First-principles data

crystal  symmetry  functional  remark  result
montroydite (mercuric oxide)  Pnma  rVV10  -  unit-cell volume (Z = 4) 136.5 Å³
CuO (cupric oxide)  Cccm  HSEsol  -  unit-cell volume 228.5 Å³; number of formula units Z 12; volume per atom 9.520 Å³
RuPdGa2  Pmma  r2SCAN  -  unit-cell volume (Z = 2) 111.7 Å³; volume per atom 13.96 Å³
ordered ZrTe₀.₅Se₀.₅  Amm2  PBEsol  -  unit-cell volume (24 atoms) 510.3 Å³
RbIrSe₂  R-3m  PBEsol  -  unit-cell volume (hexagonal axes, 12 atoms) 280.9 Å³
BaSrCrNbO₆  F-43m  r2SCAN-L  not the ground state  unit-cell volume 508.7 Å³; number of atoms in the cell 40
Au₃Sn  Fm-3m  OFR2  -  unit-cell volume 302.0 Å³; number of atoms in the cell 16
Ba₅Ag  P4/mmm  PBEsol  -  unit-cell volume 292.9 Å³; number of formula units Z 1
In3GaAlAs5  Cm  PET-OMat-S+D3(BJ) (machine-learned potential)  -  unit-cell volume 522.4 Å³; number of formula units Z 2
KFeF₄ (potassium tetrafluoroferrate(III))  Cmcm  r2SCAN+U  -  unit-cell volume (24 atoms) 366.2 Å³
KLaHf₂O₆  Pmm2  PBE  -  unit-cell volume 141.4 Å³; number of formula units Z 1; volume per atom 14.14 Å³
NiSnC  F-43m  PBE  -  unit-cell volume (Z = 4) 174.6 Å³